DFT results

Q: What does r²SCAN give for GaTi8N4 (I4/m)?
A: The permittivity at 633 nm (ε1) is 2.2 and the permittivity at 633 nm (ε2) is 19.